Simulation summary

DFT (r2SCAN) predicts that Ni8Ti3Zr5 (I4/mmm) has a conventional cell volume of 486.1 Å³, a number of formula units Z of 2 and a volume per atom of 15.19 Å³.
DFT (PBEsol) predicts that tritin tetranitride (Sn3N4) (P31c) has a conventional cell volume of 473.0 Å³, a number of formula units Z of 4 and a volume per atom of 16.89 Å³.
PBE+D3 predicts that caesium silver indium chloride double perovskite (Fm-3m) has a conventional cell volume (40 atoms) of 1162 Å³ and a volume per atom of 29.05 Å³.
DFT (r2SCAN) gives CsN3Zr2 (I4/mmm) a conventional cell volume of 198.4 Å³ and a number of atoms in the cell of 12.
DFT (PBEsol) gives La4As (Pm-3m) a conventional cell volume (Z = 1) of 189.6 Å³ and a volume per atom of 37.91 Å³.
DFT-LDA gives B20 osmium monosilicide a conventional cell volume (8 atoms) of 105.2 Å³.
PET-OMAD-S (machine-learned potential) predicts that Al4BiP2Sb (Pmm2) has a conventional cell volume of 199.5 Å³, a number of formula units Z of 1 and a volume per atom of 24.94 Å³.
r2SCAN+rVV10 predicts that AlLiTe4Zn2 (Pnma) has a conventional cell volume (32 atoms) of 932.5 Å³.
DFT (r2SCAN) gives Lu2NbO7Sc (Cmcm) a conventional cell volume of 539.3 Å³ and a number of formula units Z of 4.
hybrid DFT (HSE06) predicts that GaMg3 (Pm-3m) has a conventional cell volume (Z = 1) of 81.69 Å³.
DFT (r2SCAN) predicts that Ca3Ni (Pnma) has a conventional cell volume (16 atoms) of 517.1 Å³.
GFN1-xTB (tight binding) predicts that As2B3N (Cmc21) has a conventional cell volume of 248.6 Å³ and a number of atoms in the cell of 24.
Stillinger-Weber (force field) predicts that Cd2STe (P3m1) has a conventional cell volume of 116.5 Å³ and a number of formula units Z of 1.
DFT (r2SCAN) gives LiNaTe2Zn (P3m1) a conventional cell volume (5 atoms) of 131.3 Å³ and a volume per atom of 26.25 Å³.
DFT (r2SCAN) predicts that AlBaCuS3 (Cmcm) has a conventional cell volume (24 atoms) of 482.5 Å³.
DFT (PBE) predicts that Sn3Ge (P-4m2) has a conventional cell volume (4 atoms) of 133.4 Å³.
PET-OMat-S (machine-learned potential) gives rock-salt BaTe (Fm-3m) a conventional cell volume (Z = 4) of 356.5 Å³.
DFT (PBEsol) gives Al3Co2Ir2Pt (Pmm2) a conventional cell volume (Z = 1) of 103.8 Å³.
DFT (r2SCAN) predicts that Al2Ca3Ga4 (C2/m) has a conventional cell volume (18 atoms) of 398.0 Å³ and a volume per atom of 22.11 Å³.
hybrid DFT (HSE06) predicts that AcO3V (C2/c) has a conventional cell volume (Z = 4) of 249.8 Å³.
HSEsol predicts that AgGaS4Zn2 (Pmn21) has a conventional cell volume of 322.1 Å³ and a number of atoms in the cell of 16.
DFT (r2SCAN) predicts that KO7V2Yb (C2) has a conventional cell volume (22 atoms) of 338.1 Å³.
DFT (PBE) gives Be2F6Mg (I-42m) a conventional cell volume of 792.0 Å³ and a number of formula units Z of 4.
DFT (PBEsol) predicts that MgZnSe2 (I-42d) has a conventional cell volume of 387.5 Å³, a number of formula units Z of 4 and a volume per atom of 24.22 Å³.
r2SCAN+rVV10 predicts that BReTi (Cmcm) has a conventional cell volume (Z = 4) of 139.7 Å³ and a volume per atom of 11.64 Å³.
MS1 gives Al3In5Ni4 (P-43m) a conventional cell volume of 212.4 Å³ and a number of formula units Z of 1.
hybrid DFT (HSE06) predicts that Br5Ca4Sb (C2/m) has a conventional cell volume (Z = 2) of 685.2 Å³.
hybrid DFT (HSE06) gives O6Sc2U (P42/mnm) a conventional cell volume (Z = 2) of 230.0 Å³.
hybrid DFT (HSE06) gives Hf4ScTi (Amm2) a conventional cell volume (Z = 2) of 264.1 Å³.
DFT (r2SCAN) gives LiRhZnSb (F-43m) a conventional cell volume (Z = 4) of 246.1 Å³.
r2SCAN+rVV10 predicts that BiCsO2 (C2/c) has a conventional cell volume of 374.7 Å³ and a number of formula units Z of 4.
DFT (r2SCAN) gives Ag2ZnBr4 (I-4) a conventional cell volume (Z = 2) of 412.6 Å³.